With r2SCAN, we obtain for CuF6In (space group No. 148) (evaluated at temperature T = 600 K) a median mean free path (MFP) of heat-conducting phonons of 16 nm, a median speed of heat-carrying phonons of 3.2 km/s and a median phonon lifetime (heat-carrying modes) of 5.2 ps.
Calculations on KLiPO3F·H2O (space group No. 14) (evaluated at temperature T = 300 K) with r2SCAN yield a cubic anharmonicity of the forces at classical thermal amplitudes as a percentage of the harmonic term of 17.